V4RhAu3 (I4/mmm, No. 139) by HSE12 (remark: doubtful: a missing or small moment may come from starting with too little spin, or none) -> minimum optical phonon frequency ω_min at the Γ point (imaginary modes negative) -85.68 1/cm
RbTiTe2 (R-3m, No. 166), double counting: fixed, bands: r2scan, kelvin: 600 by r2SCAN+DMFT at 600 K with no U on the anions and a fixed double counting -> proportion of states on the magnetic ions at the poorer edge of the DMFT band gap, defined as 0 if the gap is absent or set by a broad band 0.00 %
C14H12O8S4 (P-1) by r2SCAN+D3(BJ) (remark: doubtful) -> effective mass of electrons 3.18 mₑ
Ba2Ir3 (Cmce, No. 64) by r²SCAN -> ħω_p (intraband, unscreened) 3.64 eV, lowest of the three principal unscreened plasma energies 0.57 eV, position of the lowest plasmon resonance 10.61 eV, opaque-surface solar absorptance α_sol 45 %, width of the hyperbolic region 0.11 eV
C2H8ClNOGe (P-1, No. 2), at 4.5 GPa by HSE06+BSE -> electron–hole binding energy of the lowest direct excitonic state 1.129 eV, E_X (lowest bright state) 4.704 eV, refractive index at λ = 589 nm from the Bethe–Salpeter equation 1.877
C15H11BrO (P-1, No. 2) by r2SCAN+rVV10 -> conduction-band density-of-states effective mass 6.3 mₑ, effective DOS N_c (T = 300 K) 3.9e+20 cm^-3, energy of the next conduction band above the lowest one 0.40 eV, hole effective mass m_h* 7.3 mₑ, hole DOS mass m_dh 6.2 mₑ, effective density of states at the valence band edge at room temperature 3.9e+20 cm^-3
AuSnBi (F-43m, No. 216) by PET-OMAD-S (machine-learned potential) (remark: without LO-TO splitting) -> top zone-centre optical mode 89 1/cm
Ag (111)/rhombohedral trifluoride-structured AlF3 (11−20) stack by r2SCAN+rVV10 (remark: this method failed a lab check: a work of adhesion's change between two substrates) -> work of interfacial separation per unit area 0.27 J m⁻², effective work of adhesion min(W_sep, 2γ_metal) 0.27 J m⁻², wetting angle 141 degrees
P21/c ZnAs2 (100) covered by Fm-3m NaCl (100) by r2SCAN+rVV10 with HSE06 band edges -> VBO (NaCl relative to ZnAs2) -3.61 eV, CBO (NaCl relative to ZnAs2) 2.19 eV
RbCr2F7 (P2/m) by HSE06 -> calculated direct band gap 5.17 eV
EuLu2O4 (Pnma) by r²SCAN -> bulk modulus B_0 135 GPa
CoIn (P6/mmm) by PBEsol -> largest site-resolved magnetic moment 0.99 μ_B, saturation magnetisation μ_0M_s 0.00 T, magnitude of the spin polarization at the Fermi level 0.00 %, energy by which FM order is favored over the best competing order -7 meV per magnetic atom
C3H7MnNO6 (Pna21, No. 33) by r2SCAN+U+rVV10 -> principal EFG component V_zz at the N site -0.84 ×10²¹ V/m², quadrupole asymmetry parameter for nitrogen 0.77, magnitude of the N quadrupole coupling constant 0.416 MHz, position of the highest-frequency peak in the nitrogen NQR spectrum 0.392 MHz, principal EFG component V_zz at the Mn site -1.37 ×10²¹ V/m², quadrupole asymmetry parameter for manganese 0.66
CaMgSi3 (Pmn21) by PBEsol -> minimum optical phonon frequency ω_min at the Γ point (imaginary modes negative) -38.66 1/cm
Cs3Au2Cl (Immm, No. 71) by MACE-MPA-0+D3(BJ) (machine-learned potential) -> minimum optical phonon frequency ω_min at the Γ point (imaginary modes negative) 20.14 1/cm
Cu5Te6 (C2/m) by r²SCAN -> ε_2^inter(3 eV) 5.4, ε_2^inter(5 eV) 5.9
CaLa2TiO6 (P21/c, No. 14) by r²SCAN -> stiffness matrix element C46 7.8 GPa
K2P (R-3m, No. 166) by r²SCAN -> G-modulus 11 GPa, E 28 GPa
TaAg2Au8 (Immm, No. 71) by r²SCAN -> average Bader charge of Ta 1.71 e, average Bader charge of Ag 0.25 e, average Bader charge of Au -0.28 e
Ru3NiAl4 (Pmmm, No. 47) by HSE06 -> DOS near E_F (about ±0.2 eV) 0.234 states/eV per atom
TiCrRhGa (F-43m, No. 216) by HSE06 -> calculated E_g 0.00 eV
Nb3IrPt2 (P4/mmm, No. 123) by r²SCAN -> Nb 4d partial density of states at the Fermi level per eV per Nb atom 0.85, Ir 5d partial density of states at the Fermi level per eV per Ir atom 0.26, Pt 5d partial density of states at the Fermi level per eV per Pt atom 0.20
Ti7VN8 (Fm-3m, No. 225), at 600 K by r²SCAN (remark: metallic, and in good metals electrons carry most of the heat; the lattice part leaves out scattering by electrons, so may be too high) -> lattice heat conductivity 22 W/m-K, monoisotopic lattice thermal conductivity 23 W/m-K, phonon thermal conductivity for a grain size of 100 nm 11 W/m-K, phononic thermal diffusivity 5.4 mm²/s, constant-volume heat capacity 4.04 MJ/(m³ K), heat-capacity-weighted phonon–phonon linewidth in per cent of frequency 3.0
LaOBr (P4/nmm), at 600 K by r²SCAN -> median phonon MFP for thermal transport 9.1 nm, median v_g of heat-carrying phonons 2.5 km s⁻¹, median τ of heat-carrying phonons 3.7 ps
Fe2CoSn3 (Cmmm, No. 65) by r²SCAN -> ε_2^inter(0.5 eV) 56, ε_2^inter(0.75 eV) 38, ε_2^inter(1 eV) 38, ε_2^inter(1.25 eV) 31, ε_2^inter(1.5 eV) 20, ε_2^inter(2 eV) 13
SrAu2Sn2 (P21/m) by r²SCAN -> bulk modulus B_0 69 GPa
ordered ZnSn0.5Si0.5P2 (I-4, No. 82) by r²SCAN -> volume 20.7 Å3/atom
LiAlCl4 (P21/c) by r²SCAN -> ΔE(VB1–VB2) 0.00 eV
aluminum tantalate (AlTaO4) (P2/c, No. 13) by r²SCAN -> D_calc 7.50 g/cm³, energy relative to competing phases 9 meV/atom, cohesive energy (E_coh) 7.02 eV per atom [experiment: AlTaO4 (alumotantite, Pbcn): density = 7.47 g/cm³]
CoNiRh (I4mm, No. 107) by r²SCAN -> formation energy per atom 0.03 eV per atom
Ba4Cu3SnO9 (Pm-3n) by r2SCAN+U -> unsigned on-site spin magnetic moment (Cu, w/ SOC) 0.57 μ_B
SrGaTaO5 (C2/c), Ga on Ta's site by r2SCAN with HSE06 band edges -> unpaired electron count at charge +1 1, unpaired electron count at charge 0 0.00, unpaired electron count at charge -1 1, unpaired electron count at charge -2 0.00